DFT results

RPBE+D3+SOC gives ordered AlP₀.₅As₀.₅ (P4̄m2, no. 115) a unit-cell volume (4 atoms) of 87.23 Å³.
vdW-DF2 gives SrZrPt₂ (P4/mmm, no. 123) a unit cell volume (Z = 1) of 94.90 Å³.
PBEsol gives BaSrMgAs2 (Cmc21) a volume of the unit cell of 592.1 Å³, a number of formula units Z of 4 and a volume per atom of 29.60 Å³.
HSE06 gives Hf₂WGa₃ (R3̄m, no. 166) a unit cell volume (hexagonal axes, 18 atoms) of 308.8 Å³ and a volume per atom of 17.15 Å³.
PET-MAD-S 1.6 (machine-learned potential) gives Nb₂Mo₃ (I4/mmm, no. 139) a volume of the unit cell of 166.4 Å³, a number of atoms in the cell of 10 and a volume per atom of 16.64 Å³.
PBEsol gives SrMg4Ag5 (P4/mmm) a cell volume V (Z = 1) of 196.3 Å³.
r²SCAN+rVV10 predicts that K₂PdS₂ (Immm, no. 71) has a unit cell volume (Z = 2) of 236.1 Å³.
PBEsol gives TiCo₆Al₅ (Cmmm, no. 65) a unit cell volume (Z = 2) of 275.3 Å³.
r2SCAN predicts that LaCoC (P2₁/c, no. 14) has a unit cell volume of 187.0 Å³ and a number of formula units Z of 4.
HSE06 gives Na₂ZnF₄ (I4/mmm, no. 139) a cell volume (14 atoms) of 189.0 Å³ and a volume per atom of 13.50 Å³.
r2SCAN predicts that Hf2TaCo2 (Immm) has a volume of the conventional unit cell of 164.5 Å³ and a number of atoms in the cell of 10.
HSE06 predicts that SrCdO₂ (R3̄m, no. 166) has a unit cell volume (hexagonal axes) of 177.8 Å³ and a number of formula units Z of 3.
optB88-vdW gives InGaAsSb (R3m, no. 160) a cell volume (hexagonal axes, 12 atoms) of 366.6 Å³.
r2SCAN predicts that Sc₅MoRu₆ (Immm, no. 71) has a unit-cell volume of 383.5 Å³, a number of formula units Z of 2 and a volume per atom of 15.98 Å³.
revPBE gives ZrNbSi₄ (Amm2, no. 38) a unit cell volume of 193.9 Å³ and a number of atoms in the cell of 12.
r2SCAN gives Al₃GaP₂Sb₂ (Pm, no. 6) a volume of the unit cell of 196.6 Å³ and a number of atoms in the cell of 8.
r²SCAN+rVV10 gives InBr3 (C2/m) a unit cell volume of 494.9 Å³, a number of atoms in the cell of 16 and a volume per atom of 30.93 Å³.
PET-MAD-S 1.6 (machine-learned potential) gives BaW₂S₆ (C2/m, no. 12) a unit cell volume of 457.2 Å³ and a number of formula units Z of 2.
PBEsol gives beta-quartz silicon dioxide a volume of the conventional unit cell (9 atoms) of 124.7 Å³.
r2SCAN gives BaBiBr (P4/nmm, no. 129) a volume of the conventional unit cell (6 atoms) of 215.0 Å³.
r2SCAN predicts that ordered BaGe₀.₅Si₁.₅ (Pnma, no. 62) has a cell volume V of 713.8 Å³ and a number of atoms in the cell of 24.
LDA predicts that Sc₂Ti₂O₇ (C2/m, no. 12) has a volume of the conventional unit cell (22 atoms) of 278.5 Å³.
PBEsol predicts that Mo2CoNiSi2 (F-43m) has a unit cell volume of 1338 Å³ and a number of atoms in the cell of 96.
r²SCAN+rVV10 gives YAlB4 (Pbam) a unit-cell volume of 243.8 Å³ and a number of atoms in the cell of 24.